DFT results

1. cubic PdAuZnAl in #216: DFT-r2SCAN E_above_hull 55 meV per atom, atomisation energy per atom 3.67 eV/atom, density of states at the Fermi level 0.26 per eV per atom, bare Sommerfeld coefficient 2.48 mJ/(mol K²), D_calc 11.06 g/cc, ΔEf with SOC -0.535 eV/atom
2. hexagonal Ti2PdP2 in #194: DFT-r2SCAN E_above_hull 172 meV per atom, atomisation energy per atom 5.00 eV/atom, density of states at the Fermi level 0.30 per eV per atom, bare Sommerfeld coefficient 3.55 mJ/(mol K²), D_calc 5.69 g/cc
3. tetragonal ordered Hf2.5Ti0.5Ru2 in #123: DFT-r2SCAN E_above_hull 18 meV per atom, atomisation energy per atom 6.84 eV/atom, density of states at the Fermi level 0.48 per eV per atom, bare Sommerfeld coefficient 5.60 mJ/(mol K²), D_calc 12.8 g/cc, ΔEf with SOC -0.686 eV/atom
4. trigonal PdPtNiTe6 in #149: PBEsol+DMFT coefficient of the T-linear term in the electronic heat capacity 11.664 mJ/(mol K²)
5. tetragonal Cr2MoO6 in #136: r²SCAN+U vib. entropy (50 K) 3.6 J/(mol K), vib. entropy (100 K) 21.6 J/(mol K), vib. entropy (200 K) 77.4 J/(mol K), vib. entropy (298 K) 134.1 J/(mol K), vib. entropy (600 K) 264.6 J/(mol K), vib. entropy (1000 K) 372.6 J/(mol K)
6. 1T-NbSe2: PBEsol+DMFT coefficient of the T-linear term in the electronic heat capacity 4.695 mJ/(mol K²) [lab value: NbSe2 (2H, P63/mmc): Sommerfeld coefficient 18.51 mJ/(mol K²)]
7. orthorhombic NbRhIr4 in #65: DFT-r2SCAN E_above_hull 64 meV per atom, atomisation energy per atom 7.13 eV/atom, density of states at the Fermi level 0.62 per eV per atom, bare Sommerfeld coefficient 8.76 mJ/(mol K²), D_calc 18.31 g/cc, ΔEf with SOC -0.405 eV/atom
8. tetragonal LaCo2Ge2 in #139: PBEsol+DMFT coefficient of the T-linear term in the electronic heat capacity 12.550 mJ/(mol K²)
9. CuAu-I ordered In0.5Ga0.5As: r²SCAN+rVV10, harmonic maximum phonon frequency (dispersion-corrected r2SCAN) 265 cm-1, phonon entropy at 298 K from r²SCAN with van der Waals corrections 70.8 J/(mol K), frequency of the most unstable phonon mode in r2SCAN with van der Waals corrections (negative, or 0 if none is unstable) 0 cm-1, one-dimensional root-mean-square displacement of indium at 0 K from r2SCAN 0.0407 angstrom, ⟨F⟩_In (r²SCAN) 144 N/m, 1D u_rms(In) at 298 K (r2SCAN+rVV10) 0.1044 angstrom
10. rhombohedral Ba2Au6SiBi in #166: DFT-r2SCAN E_above_hull 43 meV per atom, atomisation energy per atom 3.72 eV/atom, density of states at the Fermi level 0.25 per eV per atom, bare Sommerfeld coefficient 5.9 mJ/(mol K²), D_calc 11.02 g/cc, ΔEf with SOC -0.547 eV/atom
11. orthorhombic ScZr3 in #44: DFT-r2SCAN E_above_hull 19 meV per atom, atomisation energy per atom 5.27 eV/atom, density of states at the Fermi level 0.77 per eV per atom, bare Sommerfeld coefficient 7.24 mJ/(mol K²), D_calc 5.60 g/cc
12. rhombohedral Bi2MnSnO6 in #146: r²SCAN+U constant-volume heat capacity at 50 K 47 J/(mol K), constant-volume heat capacity at 100 K 102 J/(mol K), constant-volume heat capacity at 200 K 174 J/(mol K), constant-volume heat capacity at 298 K 207 J/(mol K), constant-volume heat capacity at 600 K 237 J/(mol K), constant-volume heat capacity at 1000 K 245 J/(mol K)
13. tetragonal ZrTiZn in #107: PBEsol+DMFT coefficient of the T-linear term in the electronic heat capacity 9.237 mJ/(mol K²)
14. monoclinic YTaO4 in #14: DFT-r2SCAN constant-volume heat capacity at 50 K 17.4 J/(mol K), constant-volume heat capacity at 100 K 48.0 J/(mol K), constant-volume heat capacity at 200 K 91.2 J/(mol K), constant-volume heat capacity at 298 K 114.6 J/(mol K), constant-volume heat capacity at 600 K 138.6 J/(mol K), constant-volume heat capacity at 1000 K 145.2 J/(mol K)
15. tetragonal AgBiCu2F8 in #97: DFT-r2SCAN constant-volume heat capacity at 50 K 73 J/(mol K), constant-volume heat capacity at 100 K 152 J/(mol K), constant-volume heat capacity at 200 K 233 J/(mol K), constant-volume heat capacity at 298 K 264 J/(mol K), constant-volume heat capacity at 600 K 289 J/(mol K), constant-volume heat capacity at 1000 K 295 J/(mol K)
16. tetragonal Ni2AgGa in #123: DFT-r2SCAN E_above_hull 198 meV per atom, atomisation energy per atom 3.81 eV/atom, density of states at the Fermi level 0.25 per eV per atom, bare Sommerfeld coefficient 2.40 mJ/(mol K²), D_calc 9.56 g/cc
17. tetragonal Sc4Ru3Si in #123: DFT-r2SCAN E_above_hull 67 meV per atom, atomisation energy per atom 5.61 eV/atom, density of states at the Fermi level 0.50 per eV per atom, bare Sommerfeld coefficient 9.44 mJ/(mol K²), D_calc 6.39 g/cc
18. orthorhombic Mo2Pd3Pt in #25: DFT-r2SCAN E_above_hull 3 meV per atom, atomisation energy per atom 5.04 eV/atom, density of states at the Fermi level 0.66 per eV per atom, bare Sommerfeld coefficient 9.30 mJ/(mol K²), D_calc 13.14 g/cc, ΔEf with SOC -0.165 eV/atom
19. amorphous Si66N34 at 2.551 g/cm³: r²SCAN+rVV10 (remark: a learned potential made the glass) vibrational entropy at 300 K 1.74 k_B per atom, zero point energy EZP 86.7 meV per atom
20. orthorhombic Ag2NiF4 in #55: r²SCAN+U vib. entropy (50 K) 28.7 J/(mol K), vib. entropy (100 K) 76.3 J/(mol K), vib. entropy (200 K) 158.2 J/(mol K), vib. entropy (298 K) 217.7 J/(mol K), vib. entropy (600 K) 332.5 J/(mol K), vib. entropy (1000 K) 420.0 J/(mol K)
21. rhombohedral RbBe2(BO3)F2 in #155: DFT-r2SCAN vib. entropy (50 K) 18.9 J/(mol K), vib. entropy (100 K) 51.3 J/(mol K), vib. entropy (200 K) 108.9 J/(mol K), vib. entropy (298 K) 158.4 J/(mol K), vib. entropy (600 K) 275.4 J/(mol K), vib. entropy (1000 K) 378.0 J/(mol K)
22. Ba3(PSe4)(PO4) in P-1: DFT-r2SCAN vib. entropy (50 K) 74 J/(mol K), vib. entropy (100 K) 176 J/(mol K), vib. entropy (200 K) 321 J/(mol K), vib. entropy (298 K) 422 J/(mol K), vib. entropy (600 K) 623 J/(mol K), vib. entropy (1000 K) 781 J/(mol K)
23. monoclinic MnSnSe4 in #10: r²SCAN+rVV10 vib. entropy (50 K) 27.0 J/(mol K), vib. entropy (100 K) 79.8 J/(mol K), vib. entropy (200 K) 163.2 J/(mol K), vib. entropy (298 K) 219.0 J/(mol K), vib. entropy (600 K) 321.0 J/(mol K), vib. entropy (1000 K) 396.6 J/(mol K)
24. monoclinic BaPdPtBi2 in #11: r²SCAN+rVV10 E_above_hull 23 meV per atom, atomisation energy per atom 4.27 eV/atom, density of states at the Fermi level 0.48 per eV per atom, bare Sommerfeld coefficient 5.65 mJ/(mol K²), D_calc 10.94 g/cc, ΔEf with SOC -0.629 eV/atom